Computed values

crystal & space group & functional & remark & result \\
\hline
V8Ru3Pd & P4/mmm, tetragonal & PET-OMat-S (machine-learned potential) & - & elastic constant C44 80.23 GPa; Poisson's ratio (Hill average) 0.326; longitudinal speed of sound in a polycrystal 6.125 km/s; transverse speed of sound in a polycrystal 3.112 km/s; elastic Debye temperature 434.8 K \\
Hg2SiS4 & I-4, tetragonal & MACE-MPA-0 (machine-learned potential) & - & elastic constant C44 20.78 GPa; Poisson's ratio (Hill average) 0.263; longitudinal speed of sound in a polycrystal 3.126 km/s; transverse speed of sound in a polycrystal 1.772 km/s; elastic Debye temperature 203.0 K \\
Ba3Ni2O6 & I4/mmm, tetragonal & MACE-MPA-0 (machine-learned potential) & - & elastic constant C44 42.59 GPa; Poisson's ratio (Hill average) 0.287; longitudinal speed of sound in a polycrystal 4.916 km/s; transverse speed of sound in a polycrystal 2.685 km/s; elastic Debye temperature 354.3 K \\
TaW4Mo5 & P4/mmm & PET-MAD-S 1.6 (machine-learned potential) & - & elastic constant C44 94.80 GPa; Poisson's ratio (Hill average) 0.299; longitudinal speed of sound in a polycrystal 4.876 km/s; transverse speed of sound in a polycrystal 2.611 km/s; elastic Debye temperature 344.1 K \\
CsKPH & P3m1, trigonal & MACE-MPA-0 (machine-learned potential) & - & elastic constant C44 1.68 GPa; Poisson's ratio (Hill average) 0.390; longitudinal speed of sound in a polycrystal 2.353 km/s; transverse speed of sound in a polycrystal 0.998 km/s; elastic Debye temperature 104.6 K \\
SrCaZn & P4/nmm, tetragonal & PET-OMat-S (machine-learned potential) & - & elastic constant C44 8.43 GPa; Poisson's ratio (Hill average) 0.342; longitudinal speed of sound in a polycrystal 3.087 km/s; transverse speed of sound in a polycrystal 1.514 km/s; elastic Debye temperature 154.2 K \\
Ta2Pt & I4/mmm, tetragonal & r²SCAN & - & elastic constant C44 74.86 GPa \\
SnSb2S2Te2 & R3m, rhombohedral & DFT-LDA & - & elastic constant C44 31.53 GPa; Poisson's ratio (Hill average) 0.260 \\
Cs2InI5 & P4/mmm, tetragonal & PET-OMat-S (machine-learned potential) & - & elastic constant C44 0.90 GPa; Poisson's ratio (Hill average) 0.343; longitudinal speed of sound in a polycrystal 1.622 km/s; transverse speed of sound in a polycrystal 0.793 km/s; elastic Debye temperature 70.03 K \\
Hg4MnSe4Te & I-4, tetragonal & PET-OMat-S (machine-learned potential) & - & elastic constant C44 19.56 GPa; Poisson's ratio (Hill average) 0.356; longitudinal speed of sound in a polycrystal 2.880 km/s; transverse speed of sound in a polycrystal 1.361 km/s; elastic Debye temperature 145.7 K \\
In5AlP6 & P3m1, trigonal & GFN1-xTB (tight binding) & - & elastic constant C44 20.75 GPa; Poisson's ratio (Hill average) 0.330; Vickers hardness (empirical estimate) 3.939 GPa; longitudinal speed of sound in a polycrystal 4.921 km/s; transverse speed of sound in a polycrystal 2.481 km/s; elastic Debye temperature 280.6 K \\
Ti3VC2Sn2 & P3m1, trigonal & PET-OMAD-S (machine-learned potential) & - & elastic constant C44 92.78 GPa; Poisson's ratio (Hill average) 0.246; longitudinal speed of sound in a polycrystal 6.116 km/s; transverse speed of sound in a polycrystal 3.548 km/s; elastic Debye temperature 484.8 K \\
ZnAu2Al & P63/mmc, hexagonal & PET-OMat-S (machine-learned potential) & - & elastic constant C44 13.88 GPa; Poisson's ratio (Hill average) 0.400; longitudinal speed of sound in a polycrystal 3.483 km/s; transverse speed of sound in a polycrystal 1.421 km/s; elastic Debye temperature 184.1 K \\
TaCu2Al & P4/mmm, tetragonal & SevenNet-l3i5 (machine-learned potential) & - & elastic constant C44 64.24 GPa; Poisson's ratio (Hill average) 0.355; longitudinal speed of sound in a polycrystal 4.752 km/s; transverse speed of sound in a polycrystal 2.256 km/s; elastic Debye temperature 312.2 K \\
MnFe5Co2 & I4/mmm & PET-OMat-S (machine-learned potential) & - & elastic constant C44 108.9 GPa; Poisson's ratio (Hill average) 0.290; longitudinal speed of sound in a polycrystal 6.016 km/s; transverse speed of sound in a polycrystal 3.272 km/s; elastic Debye temperature 483.2 K \\
Ca2SnTe3 & P-3m1, trigonal & MACE-MPA-0 (machine-learned potential) & - & elastic constant C44 31.39 GPa; Poisson's ratio (Hill average) 0.238; longitudinal speed of sound in a polycrystal 3.739 km/s; transverse speed of sound in a polycrystal 2.193 km/s; elastic Debye temperature 225.4 K \\
Sc3Sn & Pm-3m, cubic & r²SCAN & - & elastic constant C44 41.14 GPa; Poisson's ratio (Hill average) 0.308; longitudinal speed of sound in a polycrystal 4.824 km/s; transverse speed of sound in a polycrystal 2.542 km/s; elastic Debye temperature 297.6 K \\
CmCo2 & Fd-3m & GGA-PBEsol & not the ground state & elastic constant C44 32.82 GPa; largest spin moment on one atom 6.359 μB; Poisson's ratio (Hill average) 0.362; longitudinal speed of sound in a polycrystal 3.303 km/s; transverse speed of sound in a polycrystal 1.535 km/s; elastic Debye temperature 211.8 K \\
Ca2Ir2GaSi & P4mm, tetragonal & PET-MAD-S 1.6 (machine-learned potential) & - & elastic constant C44 38.56 GPa; Poisson's ratio (Hill average) 0.181; longitudinal speed of sound in a polycrystal 4.027 km/s; transverse speed of sound in a polycrystal 2.513 km/s; elastic Debye temperature 300.8 K \\
o-MAX TiMo2AlC2 & - & SevenNet-0 (machine-learned potential) & - & elastic constant C44 57.93 GPa; Poisson's ratio (Hill average) 0.336; longitudinal speed of sound in a polycrystal 6.427 km/s; transverse speed of sound in a polycrystal 3.192 km/s; elastic Debye temperature 462.4 K \\
Ra2Sr2SiGe & P-4m2, tetragonal & PET-MAD-S 1.6 (machine-learned potential) & - & elastic constant C44 8.76 GPa; Poisson's ratio (Hill average) 0.294; longitudinal speed of sound in a polycrystal 3.127 km/s; transverse speed of sound in a polycrystal 1.690 km/s; elastic Debye temperature 162.3 K \\
InAlO3 & R-3 & PET-OMat-S (machine-learned potential) & - & elastic constant C44 81.61 GPa; Poisson's ratio (Hill average) 0.287; longitudinal speed of sound in a polycrystal 7.240 km/s; transverse speed of sound in a polycrystal 3.956 km/s; elastic Debye temperature 592.7 K \\
NaSnSb & R3m & PET-OMat-S+D3(BJ) (machine-learned potential) & - & elastic constant C44 13.58 GPa; Poisson's ratio (Hill average) 0.267; longitudinal speed of sound in a polycrystal 3.092 km/s; transverse speed of sound in a polycrystal 1.744 km/s; elastic Debye temperature 185.0 K \\
CaCAs2 & R-3m, rhombohedral & DFT-LDA & - & elastic constant C44 -2.01 GPa \\
MoPt4 & I4/mmm, tetragonal & MACE-MPA-0 (machine-learned potential) & - & elastic constant C44 80.58 GPa; Poisson's ratio (Hill average) 0.364 \\
SrCu2Ga2 & P4/nmm, tetragonal & MACE-MPA-0 (machine-learned potential) & - & elastic constant C44 3.45 GPa; Poisson's ratio (Hill average) 0.403 \\
CoAuCu4Sn6 & P-3m1, trigonal & MACE-MPA-0 (machine-learned potential) & - & elastic constant C44 33.61 GPa; Poisson's ratio (Hill average) 0.344; longitudinal speed of sound in a polycrystal 3.619 km/s; transverse speed of sound in a polycrystal 1.764 km/s; elastic Debye temperature 218.6 K \\
K2PbHgCl6 & R3, rhombohedral & PET-MAD-S 1.6 (machine-learned potential) & - & elastic constant C44 7.17 GPa; Poisson's ratio (Hill average) 0.385; longitudinal speed of sound in a polycrystal 3.079 km/s; transverse speed of sound in a polycrystal 1.330 km/s; elastic Debye temperature 142.6 K \\
NbCu2 & Fd-3m & GGA-PBEsol & - & elastic constant C44 66.28 GPa; largest spin moment on one atom 0.481 μB; Poisson's ratio (Hill average) 0.334; longitudinal speed of sound in a polycrystal 5.467 km/s; transverse speed of sound in a polycrystal 2.729 km/s; elastic Debye temperature 384.4 K \\
Ga5PAs3Sb & R3m, rhombohedral & PET-OMat-S+D3(BJ) (machine-learned potential) & - & elastic constant C44 33.43 GPa; Poisson's ratio (Hill average) 0.251; Vickers hardness (empirical estimate) 5.708 GPa; longitudinal speed of sound in a polycrystal 4.706 km/s; transverse speed of sound in a polycrystal 2.714 km/s; elastic Debye temperature 313.2 K \\
Nb3Mo3Pt2 & R32, rhombohedral & SevenNet-l3i5 (machine-learned potential) & - & elastic constant C44 86.57 GPa; Poisson's ratio (Hill average) 0.366; longitudinal speed of sound in a polycrystal 5.198 km/s; transverse speed of sound in a polycrystal 2.388 km/s; elastic Debye temperature 313.0 K \\
Hf3Ti3CN2 & P31m & PET-OMat-S (machine-learned potential) & doubtful: the cell is unstable against strain in DFT & elastic constant C44 38.11 GPa; Poisson's ratio (Hill average) 0.303; longitudinal speed of sound in a polycrystal 5.107 km/s; transverse speed of sound in a polycrystal 2.714 km/s; elastic Debye temperature 371.5 K \\